At the r2SCAN+U level, Bi2MgCrO6 (P-1) shows a DOS(E_F) (with SOC) of 0.09 per eV per atom.
At the DFT (r2SCAN) level, Ir3Ge7 (Im-3m, cubic) shows a DOS(E_F) (with SOC) of 0.13 per eV per atom.